| crystal | space group | theory | remark | result |
|---|---|---|---|---|
| monoclinic strontium zinc phosphide Sr3Zn2P4 | C2/m | r2SCAN + spin-orbit coupling | The undoped crystal's own electrons and holes change the coefficient by 10 μV/K or more up to 10²⁰ per cm³ at 300 K, up to 10²⁰ at 600 K and up to 10²⁰ at 900 K, and the second set's often at heavier doping and lower temperature too. Those values, of which some even have their sign reversed, hang on the overlap, and on giving electrons and holes the same relaxation time. r2SCAN can close a real gap. HSE06 gives these bands a gap of 0.26 eV | Seebeck coefficient along the maximum-conductivity direction at zero doping and T = 300 K 35 μV/K; Seebeck coefficient along the maximum-conductivity direction at zero doping and T = 600 K 49 μV/K; Seebeck coefficient along the maximum-conductivity direction at zero doping and T = 900 K 51 μV/K; thermoelectric power of the undoped crystal along its second-best conducting axis at 300 K -52 μV/K; thermoelectric power of the undoped crystal along its second-best conducting axis at 600 K -62 μV/K; thermoelectric power of the undoped crystal along its second-best conducting axis at 900 K -66 μV/K |
| tetragonal ordered Hg0.5Cd0.25Zn0.25S | I-42m | HSE06 + spin-orbit coupling | - | Seebeck tensor component S_aa at 900 K without doping -509 μV/K; c-axis Seebeck coefficient α_c (undoped, T = 900 K) -488 μV/K |
| tetragonal intermetallic HfGa2 | I4_1/amd | r2SCAN + spin-orbit coupling | The undoped crystal's own electrons and holes change the coefficient by 10 μV/K or more up to 10²¹ per cm³ at 300 K, up to 10²¹ at 600 K and up to 10²¹ at 900 K, and the second set's often at heavier doping and lower temperature too. Those values hang on the overlap, and on giving electrons and holes the same relaxation time. HSE06 gives these bands no gap | Seebeck tensor component S_aa at 600 K without doping 10 μV/K; Seebeck tensor component S_aa at 900 K without doping 16 μV/K; c-axis Seebeck coefficient α_c (undoped, T = 900 K) 0 μV/K |
| rhombohedral potassium yttrium telluride KYTe2 | R-3m | r2SCAN + spin-orbit coupling | - | Seebeck tensor component S_aa at 900 K without doping 23 μV/K; c-axis Seebeck coefficient α_c (undoped, T = 900 K) -554 μV/K |
| alpha-AuSe | - | r2SCAN + spin-orbit coupling | The undoped crystal's own electrons and holes change the coefficient by 10 μV/K or more up to 10²¹ per cm³ at 300 K, up to 10²¹ at 600 K and up to 10²¹ at 900 K, and the second set's often at heavier doping and lower temperature too. Those values, of which some even have their sign reversed, hang on the overlap, and on giving electrons and holes the same relaxation time. r2SCAN can close a real gap. HSE06 gives these bands no gap | Seebeck coefficient α at 600 K without doping -12 μV/K; Seebeck coefficient α at 900 K without doping -21 μV/K |
| AuO | C2/c | r2SCAN + spin-orbit coupling | The undoped crystal's own electrons and holes change the coefficient by 10 μV/K or more up to 10²⁰ per cm³ at 300 K, up to 10²¹ at 600 K and up to 10²¹ at 900 K, and the second set's often at heavier doping and lower temperature too. Those values, of which some even have their sign reversed, hang on the overlap, and on giving electrons and holes the same relaxation time. r2SCAN can close a real gap. HSE06 gives these bands a gap of 0.08 eV | Seebeck coefficient α at 300 K without doping -4 μV/K; Seebeck coefficient α at 600 K without doping -5 μV/K; Seebeck coefficient α at 900 K without doping -5 μV/K |
| tetragonal copper nitride CuN3 | I4_1/amd | r2SCAN + spin-orbit coupling | The undoped crystal's own electrons and holes change the coefficient by 10 μV/K or more up to 10¹⁸ per cm³ at 900 K, and the second set's often at heavier doping and lower temperature too. Those values hang on the gap, and on giving electrons and holes the same relaxation time. r2SCAN usually makes a gap too narrow. HSE06 gives these bands a gap of 2.03 eV | Seebeck coefficient α at 600 K without doping -51 μV/K; Seebeck coefficient α at 900 K without doping -24 μV/K |
| monoclinic hafnium zirconium selenide Hf2ZrSe6 | C2/m | r2SCAN + spin-orbit coupling | The undoped crystal's own electrons and holes change the coefficient by 10 μV/K or more up to 10¹⁸ per cm³ at 600 K and up to 10¹⁹ at 900 K, and the second set's often at heavier doping and lower temperature too. Those values hang on the gap, and on giving electrons and holes the same relaxation time. r2SCAN usually makes a gap too narrow. HSE06 gives these bands a gap of 0.77 eV | Seebeck coefficient along the maximum-conductivity direction at zero doping and T = 300 K 82 μV/K; Seebeck coefficient along the maximum-conductivity direction at zero doping and T = 600 K -14 μV/K; Seebeck coefficient along the maximum-conductivity direction at zero doping and T = 900 K -50 μV/K; thermoelectric power of the undoped crystal along its second-best conducting axis at 300 K 244 μV/K; thermoelectric power of the undoped crystal along its second-best conducting axis at 600 K 52 μV/K; thermoelectric power of the undoped crystal along its second-best conducting axis at 900 K 0 μV/K |
| monoclinic AgO3Te | P2_1/m | r2SCAN + spin-orbit coupling | - | Seebeck coefficient along the maximum-conductivity direction at zero doping and T = 900 K -627 μV/K; thermoelectric power of the undoped crystal along its second-best conducting axis at 900 K -711 μV/K; zero-doping Seebeck coefficient at 900 K in the third most conductive principal direction -954 μV/K |
| tetragonal GeIn2Te4 | I-42m | HSE06 + spin-orbit coupling | - | Seebeck tensor component S_aa at 300 K without doping -105 μV/K; Seebeck tensor component S_aa at 600 K without doping -38 μV/K; Seebeck tensor component S_aa at 900 K without doping -21 μV/K; c-axis Seebeck coefficient α_c (undoped, T = 300 K) -369 μV/K; c-axis Seebeck coefficient α_c (undoped, T = 600 K) -260 μV/K; c-axis Seebeck coefficient α_c (undoped, T = 900 K) -224 μV/K |
| tetragonal SeSiZr | P4/nmm | r2SCAN + spin-orbit coupling | The undoped crystal's own electrons and holes change the coefficient by 10 μV/K or more up to 10²⁰ per cm³ at 300 K, up to 10²⁰ at 600 K and up to 10²¹ at 900 K, and the second set's often at heavier doping and lower temperature too. Those values hang on the overlap, and on giving electrons and holes the same relaxation time. r2SCAN can close a real gap. HSE06 gives these bands no gap | Seebeck coefficient α at 600 K without doping 12 μV/K; Seebeck coefficient α at 900 K without doping 15 μV/K |
| monoclinic Ag2HgSe2SiTe2 | C2 | r2SCAN + spin-orbit coupling | The undoped crystal's own electrons and holes change the coefficient by 10 μV/K or more up to 10¹⁸ per cm³ at 600 K and up to 10¹⁹ at 900 K, and the second set's often at heavier doping and lower temperature too. Those values, of which some even have their sign reversed, hang on the gap, and on giving electrons and holes the same relaxation time. r2SCAN usually makes a gap too narrow. HSE06 gives these bands a gap of 0.88 eV | zero-doping Seebeck coefficient at 300 K in the third most conductive principal direction -695 μV/K; zero-doping Seebeck coefficient at 600 K in the third most conductive principal direction -326 μV/K; zero-doping Seebeck coefficient at 900 K in the third most conductive principal direction -175 μV/K |
| rhombohedral CuInSTe | R3m | HSE06 + spin-orbit coupling | - | Seebeck tensor component S_aa at 300 K without doping -20 μV/K; Seebeck tensor component S_aa at 600 K without doping -22 μV/K; Seebeck tensor component S_aa at 900 K without doping -17 μV/K; c-axis Seebeck coefficient α_c (undoped, T = 300 K) -36 μV/K; c-axis Seebeck coefficient α_c (undoped, T = 600 K) -63 μV/K; c-axis Seebeck coefficient α_c (undoped, T = 900 K) -83 μV/K |
| rhombohedral silver rhodium sulfide AgRhS2 | R-3m | HSE06 + spin-orbit coupling | - | Seebeck coefficient α at 900 K without doping -670 μV/K |
| monoclinic Cu2S2SeZr | C2/m | r2SCAN + spin-orbit coupling | The undoped crystal's own electrons and holes change the coefficient by 10 μV/K or more up to 10¹⁸ per cm³ at 600 K and up to 10¹⁹ at 900 K, and the second set's often at heavier doping and lower temperature too. Those values hang on the gap, and on giving electrons and holes the same relaxation time. r2SCAN usually makes a gap too narrow. HSE06 gives these bands a gap of 1.23 eV | Seebeck coefficient along the maximum-conductivity direction at zero doping and T = 900 K -138 μV/K; thermoelectric power of the undoped crystal along its second-best conducting axis at 600 K -30 μV/K; zero-doping Seebeck coefficient at 600 K in the third most conductive principal direction 182 μV/K; zero-doping Seebeck coefficient at 900 K in the third most conductive principal direction 137 μV/K |
| TaIrSi | Pnma | HSE06 + spin-orbit coupling | - | Seebeck coefficient α at 300 K without doping -3 μV/K; Seebeck coefficient α at 600 K without doping -6 μV/K; Seebeck coefficient α at 900 K without doping -8 μV/K |
| trigonal calcium magnesium arsenide CaMg2As2 | P-3m1 | r2SCAN + spin-orbit coupling | - | Seebeck tensor component S_aa at 900 K without doping -577 μV/K; c-axis Seebeck coefficient α_c (undoped, T = 900 K) 589 μV/K |
| hexagonal intermetallic CaIn2 | P6_3/mmc | HSE06 + spin-orbit coupling | - | Seebeck coefficient α at 300 K without doping -12 μV/K; Seebeck coefficient α at 600 K without doping -24 μV/K; Seebeck coefficient α at 900 K without doping -33 μV/K |
| Sc2GeTe4 | C2/m | HSE06 + spin-orbit coupling | - | Seebeck coefficient α at 300 K without doping -294 μV/K; Seebeck coefficient α at 600 K without doping -167 μV/K; Seebeck coefficient α at 900 K without doping -114 μV/K |
| tetragonal Ba5FSb3 | I4/mcm | r2SCAN + spin-orbit coupling | The undoped crystal's own electrons and holes change the coefficient by 10 μV/K or more up to 10¹⁸ per cm³ at 900 K, and the second set's often at heavier doping and lower temperature too. Those values hang on the gap, and on giving electrons and holes the same relaxation time. r2SCAN usually makes a gap too narrow. HSE06 gives these bands a gap of 0.95 eV | Seebeck tensor component S_aa at 600 K without doping 36 μV/K; c-axis Seebeck coefficient α_c (undoped, T = 600 K) -604 μV/K; c-axis Seebeck coefficient α_c (undoped, T = 900 K) -484 μV/K |
| tetragonal As4BeCdGe2 | I-4 | HSE06 + spin-orbit coupling | - | Seebeck coefficient α at 600 K without doping -234 μV/K; Seebeck coefficient α at 900 K without doping -153 μV/K |